SrAg$_2$Zn$_{10}$ [Fmmm] / DFT (r2SCAN) / g(E$_F$) 0.37 per eV per atom
hexagonal Sc3In [P63/mmc] / DFT (r2SCAN) / g(E$_F$) 0.77 per eV per atom
Nb$_2$AuB$_2$ [Cmmm] / DFT (r2SCAN) / g(E$_F$) 0.35 per eV per atom
Y4RhSnGe4 [C2/m] / DFT (r2SCAN) / g(E$_F$) 0.38 per eV per atom
Ca3Pa2PuP6 [C2/m] / DFT (r2SCAN) / g(E$_F$) 0.56 per eV per atom
LaYCo$_2$Ge$_4$ [Amm2] / DFT (r2SCAN) / g(E$_F$) 0.42 per eV per atom
Ba$_3$Pd$_7$Ge$_4$ [C2/m] / DFT (r2SCAN) / g(E$_F$) 0.51 per eV per atom
Ca$_2$Ni$_3$GaSi$_4$ [P$\bar{4}$m2] / DFT (r2SCAN) / g(E$_F$) 0.38 per eV per atom
Th$_2$Hg [I4/mcm] / DFT (r2SCAN) / g(E$_F$) 1.05 per eV per atom
NbVCP [P63mc] / DFT (r2SCAN) / g(E$_F$) 0.40 per eV per atom
DyPd2Si [#62] / DFT (r2SCAN) / g(E$_F$) 0.34 per eV per atom
La3Zn3Al8 [Immm] / DFT (r2SCAN) / g(E$_F$) 0.39 per eV per atom
Cu$_6$GaO$_8$ [Fm$\bar{3}$m] / DFT (r2SCAN) / g(E$_F$) 0.045 per eV per atom
Hf$_2$MnAl$_3$ [R$\bar{3}$m] / DFT (r2SCAN) / g(E$_F$) 0.67 per eV per atom
SrMgGa$_2$ [Pnma] / DFT (r2SCAN) / g(E$_F$) 0.42 per eV per atom
ScPd$_8$Bi$_2$ [C2/m] / DFT (r2SCAN) / g(E$_F$) 0.44 per eV per atom
FeCo$_3$ [I4/mmm] / DFT (r2SCAN) / g(E$_F$) 0.61 per eV per atom
InMnSe5Sr2 [#36] / r2SCAN+rVV10 / g(E$_F$) 0.25 per eV per atom
Cr2MnSnN [P4/mmm] / DFT (r2SCAN) / g(E$_F$) 0.41 per eV per atom
SrScRh$_6$B$_4$ [Pmmm] / DFT (r2SCAN) / g(E$_F$) 0.28 per eV per atom
Fe$_2$RhPt [P4/mmm] / DFT (r2SCAN) / g(E$_F$) 0.55 per eV per atom
La$_2$Ir$_4$CuAs$_3$ [P$\bar{4}$m2] / DFT (r2SCAN) / g(E$_F$) 0.32 per eV per atom
Pd5Au2Sn [I4/mmm] / DFT (r2SCAN) / g(E$_F$) 0.17 per eV per atom
Sr$_2$InGe [Amm2] / DFT (r2SCAN) / g(E$_F$) 0.28 per eV per atom
Sr2CuAtO6 [I4/m] / r2SCAN+U / g(E$_F$) 0.028 per eV per atom
Ni$_6$In$_2$C [Fm$\bar{3}$m] / DFT (r2SCAN) / g(E$_F$) 0.76 per eV per atom
NiPt$_5$Te$_{12}$ [C2/m] / r2SCAN+rVV10 / g(E$_F$) 0.31 per eV per atom
Ir3Ga [Imm2] / DFT (r2SCAN) / g(E$_F$) 0.78 per eV per atom
CrPd2Pt [I-4m2] / DFT (r2SCAN) / g(E$_F$) 0.88 per eV per atom
Sr4AuSb2 [R-3m] / r2SCAN+rVV10 / g(E$_F$) 0.40 per eV per atom
Ba3TaP4 [Pnma] / r2SCAN+rVV10 / g(E$_F$) 0.12 per eV per atom
Pt$_2$B [P2$_1$/c] / DFT (r2SCAN) / g(E$_F$) 0.26 per eV per atom